According to DFT (LDA), Ru2CoAgAl6 in Amm2 (under 20 GPa pressure) has a DOS near E_F (about ±0.2 eV) of 0.339 states/eV per atom.
According to optB88-vdW, the (101) surface of Ti4SiBi2 in I4/mcm (6.6 Å film) has a DOS near E_F (about ±0.2 eV) of 1.161 states/eV per atom.
At the DFT-PBEsol level, a (100) film of Ti2ZnAl3 (with a thickness of about 8 Å, orientation given in the ordered crystal's own axes) shows a DOS near E_F (about ±0.2 eV) of 0.642 states/eV per atom.
At the DFT-PBEsol level, MoNiRu in P-6m2 (using the MoNiCu cell parameters) shows a DOS near E_F (about ±0.2 eV) of 1.442 states/eV per atom, an avg. Fermi velocity v_F of 3.007 10⁵ m/s and a largest local spin magnetic moment μ_spin of 0.000 μB.
According to OFR2, YScCS in P63mc has a DOS near E_F (about ±0.2 eV) of 0.032 states/eV per atom.
According to DFT (r2SCAN), WSi in P213 has a DOS near E_F (about ±0.2 eV) of 0.543 states/eV per atom, a Hill shear modulus of 135.4 GPa, a VRH-averaged elastic modulus E of 343.8 GPa, a C11 of 423.3 GPa, a C12 of 161.6 GPa and a C44 of 138.5 GPa.
At the DFT (r2SCAN) level, MnAu6Ag2 in C2/m ((100) plane strained biaxially by +1.2%) shows a DOS near E_F (about ±0.2 eV) of 0.277 states/eV per atom, a spin polarization near E_F of 2.67 %, a largest local spin magnetic moment μ_spin of 4.417 μB, a ΔE vs. the undeformed cell of 2.432 meV/atom and an average of the two in-plane principal stresses (tension taken as positive) of 1.875 GPa.
According to DFT (r2SCAN), Sr2TiNbO6 in Fm-3m has a DOS near E_F (about ±0.2 eV) of 0.213 states/eV per atom.
At the vdW-DF-cx level, MgNi2Ga in P4/mmm shows a DOS near E_F (about ±0.2 eV) of 0.600 states/eV per atom and an avg. Fermi velocity v_F of 4.388 10⁵ m/s.
According to r2SCAN+rVV10, a sheet of ZrSnSe4 (under an in-plane biaxial strain of +1%) has a DOS near E_F (about ±0.2 eV) of 0.122 states/eV per atom.
According to DFT-PBEsol, CoInNi4 in Pm has a DOS near E_F (about ±0.2 eV) of 1.257 states/eV per atom, a spin polarization near E_F of -63.42 % and a largest local spin magnetic moment μ_spin of 1.601 μB.
According to DFT (r2SCAN), CuNiSb in P4/nmm (using the RhNiSb cell parameters) has a DOS near E_F (about ±0.2 eV) of 0.639 states/eV per atom, an isotropically averaged Drude plasma energy of 5.356 eV, an in-plane Drude plasma frequency of 5.360 eV, a c-axis Drude plasma frequency of 5.350 eV, a ρ_0λ averaged over transport directions of 9.602 10⁻¹⁶ Ω m² and a (ρλ)_ab of 8.887 10⁻¹⁶ Ω m².
According to DFT-PBEsol, PtPd3Fe4 in I4/mmm has a DOS near E_F (about ±0.2 eV) of 0.621 states/eV per atom, a spin polarization near E_F of -53.95 %, a largest local spin magnetic moment μ_spin of 2.871 μB, a MAE (positive for easy axis) of 0.446 meV/atom, a uniaxial magnetocrystalline anisotropy constant K_u (positive for easy axis) of 5.407 MJ/m³ and an orbital magnetic moment of the most magnetic element of 0.067 μB.
According to DFT (r2SCAN), TaZn3 in P4/mmm has a DOS near E_F (about ±0.2 eV) of 0.237 states/eV per atom, an isotropically averaged Drude plasma energy of 5.113 eV, an in-plane Drude plasma frequency of 5.788 eV, a c-axis Drude plasma frequency of 3.382 eV, a ρ_0λ averaged over transport directions of 16.34 10⁻¹⁶ Ω m² and a (ρλ)_ab of 12.78 10⁻¹⁶ Ω m².
At the OFR2 level, a (100) slab of CrP2 (chromium diphosphide) in C2/m (slab thickness = 14.1 Å) shows a DOS near E_F (about ±0.2 eV) of 0.381 states/eV per atom.
At the DFT (LDA) level, MoAlB4 in P6/mmm (-2.4% uniaxial strain parallel to [1-100]) shows a DOS near E_F (about ±0.2 eV) of 0.359 states/eV per atom, a ΔE vs. the undeformed cell of 9.041 meV/atom and a longitudinal stress in uniaxial tension (+) or compression (−) of -14.25 GPa.